Computed values

Task: estimate the the study of a defect in HSE06 (with r2SCAN's lattice and size correction) result for the point defect P_S in Zn2SiS4 (Pnma).
Answer: HSE06 donor charge transition level below the conduction band minimum 2.68 eV, HSE06 defect acceptor level above the VBM 1.51 eV and HSE06 depth of the defect's deepest level from the nearer band edge 1.51 eV